Computed values

r2SCAN+rVV10 predicts that C₈H₉N₃O₂S₂ [P1̄, triclinic] has a volume of the conventional unit cell (Z = 2) of 474.2 Å³.
r2SCAN gives ordered Ba₀.₁₈₇₅Ca₀.₈₁₂₅ [Amm2, orthorhombic] a volume of the conventional unit cell (32 atoms) of 1504 Å³.
PBEsol gives Sc₄CP₂ [I4/mmm, tetragonal] a volume of the conventional unit cell (14 atoms) of 241.7 Å³ and a volume per atom of 17.26 Å³.
r2SCAN+rVV10 predicts that Al₃Tl₂Cs₂F₁₃ [P2/m, monoclinic] has a volume of the conventional unit cell of 330.0 Å³ and a number of formula units Z of 1.
MACE-MPA-0 (machine-learned potential) gives Sc₅BN₆ [P2/m, monoclinic] a volume of the conventional unit cell of 130.4 Å³ and a number of atoms in the cell of 12.
PBEsol gives V₂TiZrSi₂ [P4mm, tetragonal] a volume of the conventional unit cell of 90.36 Å³ and a number of formula units Z of 1.
PBE+D3(BJ) gives berndtite (SnS₂) [P3̄m1, trigonal] a volume of the conventional unit cell of 67.67 Å³ and a number of atoms in the cell of 3.
r2SCAN gives Ba2ZnOsO6 [Fm-3m] a volume of the conventional unit cell (Z = 4) of 529.6 Å³ and a volume per atom of 13.24 Å³.
r2SCAN predicts that CaRuAl4As2 [R-3m] has a volume of the conventional unit cell (hexagonal axes, Z = 3) of 474.0 Å³.
r2SCAN+D3(BJ) gives TiAsS₄ [P2/m, monoclinic] a volume of the conventional unit cell (6 atoms) of 118.9 Å³.
r2SCAN gives Ba6Hf5TiO18 [P-3m1] a volume of the conventional unit cell of 427.5 Å³, a number of formula units Z of 1 and a volume per atom of 14.25 Å³.
SCAN predicts that Sc₂CdS₄ [I4̄, tetragonal] has a volume of the conventional unit cell (Z = 2) of 371.0 Å³.